DFT results

SrSi2 [P63mc] by derived from diffusion Monte Carlo on cohesion (with LDA's fixed nodes) and from the RPA on formation and cohesion (on r²SCAN's orbitals) -> cohesive energy missed by the RPA 0.15 eV/atom